Simulation summary

compound; symmetry; theory; absorption of a small sphere in water (400 to 700 nm) [μm²/μm³]; absorption of a small sphere in water (700 to 1350 nm) [μm²/μm³]
BaCuAgSb2; #129; r²SCAN+rVV10; 13; 11
ScCuAu2; #59; r²SCAN; 22; 5.0
Y2Al3Sn4; Cmce; r²SCAN; 9.4; 2.9
ordered LaNiGe0.5Si0.5; #99; r²SCAN; 16; 5.6
Sr2La4Bi3N2; I4/mmm; r²SCAN+rVV10; 7.7; 2.8
PdAuTe4; #10; r²SCAN+rVV10; 16; 3.2
Sc3RhAu2; #123; r²SCAN; 26; 7.4
Y5Pt2As; I4/mcm; r²SCAN; 21; 5.9
Mg2AgIn; #123; r²SCAN; 8.7; 2.3
YZr3Ru4; #166; r²SCAN; 11; 4.6
Mg3TiRh4; #166; r²SCAN; 14; 6.5
Ca2Pd4Sn3Ge; P-4m2; r²SCAN; 38; 3.4
Ca6In5Bi; #65; r²SCAN; 25; 4.8
Li2RhPtCd2In2; #115; r²SCAN; 28; 3.3
ScTaRh2; P4/mmm; r²SCAN; 16; 5.2
TiFe6Ga; #123; r²SCAN; 13; 4.0
LaAu2Ge3; #139; r²SCAN; 13; 5.6
Y2MnAlC; #123; r²SCAN; 16; 5.7
LiNi2Si; Fm-3m; r²SCAN; 27; 7.0
Zn3Al2; R-3m; r²SCAN; 4.9; 1.1
Y3Ga7Al2; #65; r²SCAN; 11; 4.1
Y4GeSe2S; #10; r²SCAN; 18; 19
Sc2TiCo3; #65; r²SCAN; 10; 6.0
Ca2Au4Al3; #64; r²SCAN; 19; 3.5